Computed values

Within PBEsol, SrCd2YTe4 (space group P2/m) is found to have a volume of the unit cell of 244.7 Å³, a number of atoms in the cell of 8 and a volume per atom of 30.59 Å³.
Within rev-vdW-DF2, AgCl<sub>4</sub> (space group C2/m, #12) is found to have a volume of the unit cell (20 atoms) of 552.1 Å³.
Within LDA, Cu<sub>2</sub>CdSiSeSTe<sub>2</sub> (space group P1, #1) is found to have a volume of the unit cell of 185.5 Å³ and a number of formula units Z of 1.
ZrNiSi (space group Imma, #74) was studied in rev-vdW-DF2, where its volume of the unit cell equals 172.2 Å³, its number of formula units Z equals 4 and its volume per atom equals 14.35 Å³.
Within PBE, Fe<sub>4</sub>CoPtNi<sub>4</sub> (space group Pm, #6) is found to have a volume of the unit cell of 118.4 Å³ and a number of atoms in the cell of 10.
Within r2SCAN+rVV10, MgZn2Be3Te6 (space group I-42d) is found to have a volume of the unit cell of 1242 Å³, a number of atoms in the cell of 48 and a volume per atom of 25.87 Å³.
GaAl2PAs2 (space group Imm2) was studied in PBEsol, where its volume of the unit cell (12 atoms) equals 263.7 Å³.
SrAg (space group P4/mmm, #123) was studied in PET-OMAD-S (machine-learned potential), where its volume of the unit cell equals 56.70 Å³ and its number of formula units Z equals 1.